{"formula": "Sc₃Ru₂PdGa₃", "sg": "P6̄2m, hexagonal", "xc": "r2SCAN", "energy above the convex hull [meV per atom]": 58, "atomisation energy per atom [eV per atom]": 4.83, "DOS at EF [per eV per atom]": 0.64, "γ_bare [mJ/(mol K²)]": 13.50, "crystallographic density Dx [g/cc]": 7.19}
{"formula": "FeAl₂", "sg": "Pnma, orthorhombic", "xc": "r2SCAN", "energy above the convex hull [meV per atom]": 56, "atomisation energy per atom [eV per atom]": 4.14, "DOS at EF [per eV per atom]": 0.41, "γ_bare [mJ/(mol K²)]": 2.91, "crystallographic density Dx [g/cc]": 4.60}
{"formula": "Sc3Ni2Cu3", "sg": "P-62m", "xc": "r2SCAN", "energy above the convex hull [meV per atom]": 53, "atomisation energy per atom [eV per atom]": 4.43, "DOS at EF [per eV per atom]": 0.68, "γ_bare [mJ/(mol K²)]": 12.88, "crystallographic density Dx [g/cc]": 5.94}
{"formula": "Pa3PuO8", "sg": "Pm-3m", "xc": "r2SCAN", "energy above the convex hull [meV per atom]": 0.0, "atomisation energy per atom [eV per atom]": 7.63, "DOS at EF [per eV per atom]": 0.48, "γ_bare [mJ/(mol K²)]": 13.7, "crystallographic density Dx [g/cc]": 10.93, "energy of formation including the spin-orbit interaction [eV per atom]": -3.884}